Computed values

| formula | symmetry | functional | result |
|---|---|---|---|
| SrCrTeO6 | No. 163 | DFT-r2SCAN | d_NN(Cr–O) 1.92 Å; d_NN(Te–O) 1.93 Å; d_NN(Sr–O) 2.54 Å |
| TiPd8In2 | No. 12 | DFT-r2SCAN | d_NN(Ti–Pd) 2.68 Å; d_NN(Pd–In) 2.70 Å; shortest Pd–Pd distance 2.71 Å |